{"formula": "Zn3ScAlO6", "sg": "R3m", "xc": "DFT-r2SCAN", "largest Pockels coefficient [pm/V]": 0.55, "largest n3r [pm/V]": 4.14, "largest n3r over the permittivity along the field [pm/V]": 0.37}
{"formula": "palladium copper antimonide Pd4CuSb2", "sg": "P4/mmm", "xc": "DFT-r2SCAN", "plasma frequency [eV]": 6.51, "rms Fermi velocity [×10⁵ m/s]": 7.81, "resistivity times mean free path [×10⁻¹⁶ Ω m²]": 9.24, "lowest plasma frequency [eV]": 5.97, "highest plasma frequency [eV]": 6.76, "resistivity times mean free path along best axis [×10⁻¹⁶ Ω m²]": 8.69}
{"formula": "gadolinium hexaboride", "sg": "Pm-3m", "xc": "rVV10", "remark": "in its own antiferromagnetic order", "net moment [μB per atom]": 0.00}
{"formula": "potassium strontium vanadium oxide K2SrV4O12", "sg": "P4/nbm", "xc": "DFT-r2SCAN", "quadrupole coupling size (Sr) [MHz]": 7.89, "highest NQR line (Sr) [MHz]": 1.32, "field gradient Vzz (V) [×10²¹ V/m²]": -4.38, "field gradient's asymmetry (V)": 0.48, "quadrupole coupling size (V) [MHz]": 5.51, "highest NQR line (V) [MHz]": 1.15}
{"formula": "CeVSbO6", "sg": "P-31c", "xc": "r2SCAN+U", "volume [Å³ per atom]": 12.7}
{"formula": "Na2U2HfTe6", "sg": "C2/m", "xc": "r2SCAN+rVV10", "volume [Å³ per atom]": 33.2}
{"formula": "Pd3Sn2Ge", "sg": "Pnma", "xc": "DFT-r2SCAN", "bulk modulus [GPa]": 118}
{"formula": "Sr3P3N7", "sg": "P2/c", "xc": "DFT-r2SCAN", "shear modulus [GPa]": 55.1, "Young's modulus [GPa]": 140, "Poisson ratio": 0.27, "density [g/cm³]": 4.29, "hydrostatic bulk modulus [GPa]": 101, "universal anisotropy index": 1.7}
{"formula": "rubidium potassium neptunium fluoride Rb2KNpF8", "sg": "I-4m2", "xc": "DFT-r2SCAN", "site moments (Np) [μB]": 1.79}
{"formula": "Y4Ga2N", "sg": "I4/mmm", "xc": "DFT-PBEsol", "remark": "without LO-TO splitting", "top optical phonon [cm⁻¹]": 473}
{"formula": "La-Y-Ag compound La2YAg3", "sg": "P4/mmm", "xc": "DFT-r2SCAN", "wavelength (dip in reflectance) [nm]": 550, "reflectance (dip in reflectance) [%]": 41}
{"formula": "barium cadmium uranium oxide Ba2CdUO6", "sg": "Fm-3m", "case": "CB electrons", "xc": "HSE06 + spin-orbit coupling", "remark": "The electrons are so heavy that they may hop rather than move in bands, which the calculation assumes", "Seebeck coefficient at 900 K (doping 1e+18 per cm³) [μV/K]": -815, "Seebeck coefficient at 900 K (doping 1e+19 per cm³) [μV/K]": -620, "Seebeck coefficient at 900 K (doping 1e+20 per cm³) [μV/K]": -421, "Seebeck coefficient at 900 K (doping 1e+21 per cm³) [μV/K]": -217}